Computed values

formula	space group	theory	result
orthorhombic Sr4Y2Fe2O9	No. 69	PBE+U	cell volume (68 atoms) 1178 Å³; volume per atom 17.32 Å³
orthorhombic Sc2ZrTi2N6	No. 63	r²SCAN	cell volume 473.9 Å³; number of formula units Z 4
monoclinic Ag2MgSnSTe3	No. 9	HISS	cell volume 984.7 Å³; number of formula units Z 4; volume per atom 30.77 Å³
rhombohedral CaCd2ZnSe4	No. 160	GGA-PBEsol	cell volume (hexagonal axes, 24 atoms) 672.4 Å³; volume per atom 28.02 Å³
YMn3Al4O12	Im-3	r2SCAN+U	cell volume 369.2 Å³; number of atoms in the cell 40; volume per atom 9.230 Å³
hexagonal WTi2C2Si	No. 194	PET-OMat-S (machine-learned potential)	cell volume 145.2 Å³; number of atoms in the cell 12
LiTeO3F	C2/m	r2SCAN+D4	cell volume 340.5 Å³; number of formula units Z 4
tetragonal LaAgTe2	No. 113	r2SCAN+rVV10	cell volume (Z = 2) 265.4 Å³
Cu2InAlO4	C2/m	r²SCAN	cell volume (16 atoms) 189.1 Å³
rhombohedral AsAt3	No. 148	PET-MAD-S 1.6+D3(BJ) (machine-learned potential)	cell volume (hexagonal axes) 1017 Å³; number of atoms in the cell 24
triclinic InBS3	No. 2	r2SCAN+rVV10	cell volume (10 atoms) 204.3 Å³
monoclinic LaCuS2	No. 14	r²SCAN	cell volume (Z = 4) 331.8 Å³
tetragonal SrNbPO2	No. 123	r²SCAN	cell volume (5 atoms) 83.08 Å³
monoclinic Bi3SbS6	No. 8	rev-vdW-DF2	cell volume (Z = 2) 506.0 Å³
RuAgRh2	P3m1	SevenNet-0 (machine-learned potential)	cell volume (4 atoms) 60.26 Å³
rhombohedral cesium nickel chloride	No. 166	GGA-PBEsol	cell volume (hexagonal axes) 1110 Å³; number of atoms in the cell 45; volume per atom 24.68 Å³